First-principles data

Within r²SCAN and r²SCAN+rVV10, Al5CuTe8 (#5) (remark: signs depend on the cell's orientation) is found to have an EO coefficient r12 of 2.84 pm/V, an EO coefficient r61 of 2.75 pm/V, an EO coefficient r32 of -2.68 pm/V, an EO coefficient r43 of -2.61 pm/V, an EO coefficient r22 of 0.62 pm/V and an EO coefficient r52 of 0.02 pm/V.
Al4Ba2Eu2Ga3In (#107) was studied in r2SCAN meta-GGA, where its volume per atom equals 26.9 Å³ per atom.